DFT results

Compound & Space group & Functional & Molar heat capacity at constant volume at 50 K [J/(mol K)] & Molar heat capacity at constant volume at 100 K [J/(mol K)] & Molar heat capacity at constant volume at 200 K [J/(mol K)] & Molar heat capacity at constant volume at 298 K [J/(mol K)] & Molar heat capacity at constant volume at 600 K [J/(mol K)] & Molar heat capacity at constant volume at 1000 K [J/(mol K)] \\
\hline
Ba2Sb & I4/mmm, No. 139 & r2SCAN+rVV10 & 53.7 & 68.4 & 73.2 & 74.1 & 74.7 & 74.7 \\